Compound; Symmetry; Method; Largest atomic magnetic moment [μ_B]; Saturation magnetization [T]; Modulus of the electron spin polarization P(EF) [%]; Energy change from FM to the most stable non-FM ordering [meV per magnetic atom]
GdYSeS; R3m, No. 160; r2SCAN; 7.02; 0.00; 0.0; -16